Computed values

- BaSr3Ir (P21), (100) surface, ending in Sr over Ba: r2SCAN+rVV10 mean in-plane tensile surface stress 0.4 N/m
- BaGa4Se7 (Pc, No. 7), (010) surface plane, top layer a half-occupied layer of Se, then BaGaSe: r2SCAN+rVV10 mean in-plane tensile surface stress 0.4 N/m